Simulation summary

- LiN4Re2 (space group Pnnm, #58): r²SCAN total magnetic moment 0.00 μB per formula unit
- CuSi2Y (space group Cmcm, #63): r²SCAN magnetic moment 0.00 μB per formula unit
- YZr4N4 (space group Cm): r²SCAN+rVV10 total magnetic moment 0.00 μB/formula unit
- BaFe2Ge2 (space group I4/mmm): r²SCAN+rVV10 total magnetic moment 0.00 μB per formula unit
- GeO4V (space group I4_1md, #109): r²SCAN (remark: other calculations of this phase find no net moment) total magnetic moment per formula unit 1.00 μB
- CsCl-type MgRh: r²SCAN+rVV10 magnetic moment per formula unit 0.00 μB
- CrCuNi2 (space group F222, #22): GGA-PBEsol net moment per formula unit 0.00 μB
- YCu2Ge2 (space group I4/mmm): r²SCAN net moment per formula unit 0.00 μB
- BeIn2N4Si (space group I-4, #82): r²SCAN net magnetic moment 0.00 μB per formula unit
- TiCr2Ga5 (space group I4/mmm): GGA-PBEsol (remark: not the ground state) net moment per formula unit 3.22 μB
- Fe2O5 (space group I422, #97): r²SCAN+U magnetic moment per formula unit 0.00 μB
- Bi2Cs2PbSn (space group P2_12_12_1, #19): r²SCAN total magnetic moment 0.00 μB/formula unit